Formula, Space group, Functional, Highest phonon by r2SCAN with dispersion forces [cm⁻¹], Vibrational entropy at 298 K by r2SCAN with dispersion forces [J/(mol K)], "Frequency of the most imaginary phonon by r2SCAN with dispersion forces (negative, or 0 if there is none) [cm⁻¹]", Root-mean-square displacement of Pt along one axis at 0 K by r2SCAN with dispersion forces [Å], Mean force constant of Pt by r2SCAN [N/m], Root-mean-square displacement of Pt along one axis at 298 K by r2SCAN [Å]
PtSrAs, P63/mmc, "r²SCAN+rVV10, harmonic", 227, 129.0, 0, 0.03573, 106, 0.098